r²SCAN predicts that CaCuMgVSe4 (P21/m, #11) has a density of 4.84 g/cm³, an energy above competing phases of 75 meV/atom, a cohesive energy of 4.06 eV/atom and a states at Fermi level of 0.07 per eV per atom. r²SCAN gives Ba6IrIn2 (P21/c, #14) an electrons per atom (filled shells, Ba 5p) of 6.0, a band centre from the Fermi level (filled shells, Ba 5p) of -14.20 eV, an electrons per atom (filled shells, Ir 5d) of 8.9, a band centre from the Fermi level (filled shells, Ir 5d) of -2.07 eV, an electrons per atom (filled shells, In 5s) of 1.7 and a band centre from the Fermi level (filled shells, In 5s) of -4.87 eV. r2SCAN+U predicts that NaNpI6 (R-3, #148) has a field gradient Vzz (Na) of -0.035 ×10²¹ V/m², a field gradient's asymmetry (Na) of 0.13, a quadrupole coupling size (Na) of 0.087 MHz, a highest NQR line (Na) of 0.044 MHz, a field gradient Vzz (I) of 26.6 ×10²¹ V/m² and a field gradient's asymmetry (I) of 0.29. r²SCAN gives RuNiCu5Al (Pmm2, #25) a lattice constant a of 4.164 Å, a lattice constant b of 5.162 Å, a lattice constant c of 4.446 Å, a density of 8.767 g/cm³, a mean distance to the nearest neighbour of 2.505 Å and a shortest distance from Al to its first shell of neighbours of 2.537 Å. MACE-MPA-0 (machine-learned potential) gives TiVSi (P4/nmm) (+1% uniaxial strain along [100]) (remark: without LO-TO splitting) a highest zone-center phonon frequency of 374 cm⁻¹. r2SCAN+rVV10 gives RaSrBiI (R3m, #160) a field gradient Vzz (Bi) of 11.9 ×10²¹ V/m², a field gradient's asymmetry (Bi) of 0.00, a quadrupole coupling size (Bi) of 121 MHz, a highest NQR line (Bi) of 20.2 MHz, a field gradient Vzz (I) of -5.83 ×10²¹ V/m² and a field gradient's asymmetry (I) of 0.00. GGA-PBE predicts that scheelite LiGdF4 (remark: in its own antiferromagnetic order) has a net magnetic moment of 0.0 μB per atom. r2SCAN+rVV10 predicts that Ba2CaBi2 (P-3m1, #164) has an energy above hull of 112 meV/atom, a cohesive energy of 3.39 eV/atom, a density of 5.73 g/cm³ and a formation energy with spin-orbit coupling of -1.030 eV/atom. r²SCAN predicts that Y6Pd2N (P21/c, #14) has an electrons outside the atoms per formula unit of 0.45. r2SCAN+rVV10 predicts that LiSi2P3 (Cc) has a net magnetic moment of 0.0 μB per atom. r²SCAN gives CuSbF6 (Fm-3m, #225) a bulk over shear modulus of 3.74, a longitudinal sound speed of 4.69 km/s, a transverse sound speed of 2.08 km/s, a mean sound speed of 2.35 km/s, a Debye temperature of 275 K and a minimum lattice thermal conductivity of 0.76 W/(m K). DFT-LDA gives CoNiSn4 (P4/mmm, #123) a density of states within about 0.2 eV of the Fermi level of 0.439 states/eV per atom. r²SCAN predicts that BaSc2S4 (Pnma, #62) (at 600 K) has a lattice thermal conductivity within one 100 nm grain (a) of 1.1 W/(m K), a lattice thermal conductivity within one 100 nm grain (b) of 2.3 W/(m K) and a lattice thermal conductivity within one 100 nm grain (c) of 1.0 W/(m K). r2SCAN+rVV10 predicts that K5AgO2Se (P4/mmm, #123) has an energy above hull of 0.0 meV/atom, a cohesive energy of 2.97 eV/atom and a density of 2.75 g/cm³. GW (G0W0@r2SCAN) gives CdAl4P4Se (R3m, #160) a calculated least direct gap of 3.39 eV, a quasiparticle weight at valence top of 0.78, a quasiparticle weight at conduction bottom of 0.80, a calculated band gap with spin-orbit coupling of 2.56 eV and a calculated least direct gap with spin-orbit coupling of 3.29 eV. r²SCAN gives SrZr(PO4)2 (P-1, #2) (at 300 K) a frequency below which heat is carried (50%) of 54 cm-1 and a frequency below which heat is carried (90%) of 282 cm-1. r2SCAN+SOC predicts that Ba2SiN2 (Cmce, #64) (remark: The undoped crystal's own electrons and holes change the coefficient by 10 μV/K or more up to 10²⁰ per cm³ at 300 K, up to 10²⁰ at 600 K and up to 10²¹ at 900 K, and the second set's often at heavier doping and lower temperature too. Those values, of which some even have their sign reversed, hang on the overlap, and on giving electrons and holes the same relaxation time. r2SCAN can close a real gap) has a undoped Seebeck coefficient (c, 300 K) of 5 μV/K, a undoped Seebeck coefficient (c, 600 K) of 5 μV/K and a undoped Seebeck coefficient (c, 900 K) of 6 μV/K. r²SCAN predicts that TiSiO4 (F-43m, #216) has a bulk modulus of 121 GPa. r2SCAN+rVV10 gives SrUZrS6 (P-31c) an electrons per atom (filled shells, U 6d) of 2.9, an electrons per atom (filled shells, U 5f) of 2.8, a band centre from the valence band top (filled shells, U 5f) of -1.00 eV, an electrons per atom (filled shells, Zr 4d) of 2.6, an electrons per atom (filled shells, S 3p) of 4.6 and a band centre from the valence band top (filled shells, S 3p) of -1.67 eV. DD-r2SCANH predicts that CsPo (Pbam, #55) (+2% biaxial strain in the (001) plane) has a calculated band gap of 1.6 eV. r2SCAN+rVV10 gives SnS3 (P21/m, #11) a bulk modulus of 17 GPa. r²SCAN gives BaPdIn4 (Cmcm, #63) a volume of 26 Å³ per atom. r2SCAN+rVV10 gives amorphous In51Ge22Si14Zn13 oxide (remark: a learned potential made the glass) a mean Born charge (Ge) of 3.44 e, a mean Born charge (In) of 3.26 e, a mean Born charge (O) of -1.95 e, a mean Born charge (Si) of 3.25 e and a mean Born charge (Zn) of 2.16 e. r2SCAN+SOC gives hole carriers in NaLiSe (Pnma, #62) a Seebeck coefficient at 300 K (doping 1e+18 per cm³) of 551 μV/K, a Seebeck coefficient at 300 K (doping 1e+19 per cm³) of 356 μV/K, a Seebeck coefficient at 300 K (doping 1e+20 per cm³) of 184 μV/K and a Seebeck coefficient at 300 K (doping 1e+21 per cm³) of 64 μV/K.